Computed values

Compound; Functional; States at the Fermi level per eV per atom of its element (Th 6d); States at the Fermi level per eV per atom of its element (Th 5f); States at the Fermi level per eV per atom of its element (Al 3p)
AlB2-type ThAl2; DFT (r2SCAN); 0.24; 0.071; 0.067